FrLiZnPo2 (space group I-4m2, No. 119) by HSE06 -> unit-cell volume 349.5 Å³, number of formula units Z 2, volume per atom 34.95 Å³
C9H11NO3 (space group P1, No. 1) by r²SCAN+rVV10 -> unit-cell volume 207.3 Å³, number of atoms in the cell 24, volume per atom 8.638 Å³
lanthanum cobaltite (LaCoO3) (space group C2/c, No. 15) by r²SCAN+U -> unit-cell volume (Z = 4) 237.4 Å³, volume per atom 11.87 Å³
Ca2HfZrO6 (space group C2/m, No. 12) by vdW-DF3-opt1 -> unit-cell volume (20 atoms) 247.8 Å³
Mg2Hg2ZnTe5 (space group Cm, No. 8) by PBEsol -> unit-cell volume 653.4 Å³, number of atoms in the cell 20, volume per atom 32.67 Å³
TiWAl6 (space group P4/mmm, No. 123) by EAM (force field) (remark: doubtful: it relaxed to a cell whose proportions differ from the given one's by over 8%) -> unit-cell volume (Z = 1) 134.7 Å³
C5H10F2N2 (space group C2/c, No. 15) by r²SCAN+rVV10 -> unit-cell volume 609.5 Å³, number of atoms in the cell 76, volume per atom 8.020 Å³
LaYPd2In4 (space group Amm2, No. 38) by PBEsol -> unit-cell volume (Z = 2) 355.8 Å³
InGaAl2S6 (space group R3, No. 146) by PBE -> unit-cell volume (hexagonal axes) 573.7 Å³, number of formula units Z 3, volume per atom 19.12 Å³
YNi2Cu3 (space group Imm2, No. 44) by PBEsol -> unit-cell volume (Z = 2) 160.3 Å³, volume per atom 13.36 Å³
SnSiGe2O8 (space group P-1) by rigid-ion Morse (force field) -> unit-cell volume (12 atoms) 116.7 Å³, volume per atom 9.726 Å³
BaCa2Bi3 (space group Cmcm, No. 63) by rev-vdW-DF2 -> unit-cell volume (24 atoms) 901.4 Å³, volume per atom 37.56 Å³
Y5PdAu4 (space group P4/mmm) by r²SCAN -> unit-cell volume (Z = 1) 227.3 Å³
CsRbHfCl2I4 (space group Cm) by PBEsol -> unit-cell volume 680.4 Å³, number of formula units Z 2
LaRh2In2 (space group P4/nmm, No. 129) by r²SCAN -> unit-cell volume 221.1 Å³, number of atoms in the cell 10
AgHg2GaTe4 (space group I-4, No. 82) by PBEsol -> unit-cell volume (16 atoms) 514.1 Å³
CaAl2O(BO3)2 (space group R-3c, No. 167) by r²SCAN -> unit-cell volume (hexagonal axes) 939.6 Å³, number of atoms in the cell 72
Ca4CuZn (space group P4/mmm, No. 123) by optB88-vdW -> unit-cell volume 174.5 Å³, number of formula units Z 1
In2NAs (space group Pmm2) by LDA -> unit-cell volume 248.8 Å³, number of formula units Z 3, volume per atom 20.73 Å³
PbGaAlS4 (space group P4/nbm, No. 125) by HSE06 -> unit-cell volume (14 atoms) 329.9 Å³
Ti2AgCu (space group P4mm, No. 99) by MACE-MPA-0 (machine-learned potential) -> unit-cell volume (4 atoms) 63.78 Å³, volume per atom 15.94 Å³
Ti4VBi2 (space group I4/mcm, No. 140) by r²SCAN -> unit-cell volume 574.2 Å³, number of formula units Z 4, volume per atom 20.51 Å³
GdCuAl4Ge2 (space group R-3m, No. 166) by HSE06 -> unit-cell volume (hexagonal axes, 24 atoms) 456.7 Å³
Co3Ge2 (space group Cmcm, No. 63) by r²SCAN -> unit-cell volume (Z = 4) 250.0 Å³
CdZn3O4 (space group Pm) by PBEsol -> unit-cell volume (8 atoms) 102.8 Å³, volume per atom 12.85 Å³
Rh3IrSn4 (space group Pm, No. 6) by r²SCAN -> unit-cell volume 151.3 Å³, number of formula units Z 1
WReFe (space group P3m1) by r²SCAN -> unit-cell volume (3 atoms) 43.11 Å³, volume per atom 14.37 Å³
CaBe2As2 (space group P-3m1, No. 164) by LDA -> unit-cell volume 83.91 Å³, number of atoms in the cell 5, volume per atom 16.78 Å³
TaInSeCl4 (space group C2, No. 5) by PBEsol -> unit-cell volume (Z = 2) 378.8 Å³, volume per atom 27.06 Å³
Cu2Sn2AsBiSb2 (space group C2, No. 5) by optPBE-vdW -> unit-cell volume 471.7 Å³, number of formula units Z 2
Hf2GeO2 (space group P-3m1, No. 164) by r²SCAN -> unit-cell volume 72.35 Å³, number of atoms in the cell 5, volume per atom 14.47 Å³
ScZrCoSi2 (space group C2/m, No. 12) by r²SCAN -> unit-cell volume 318.0 Å³, number of formula units Z 4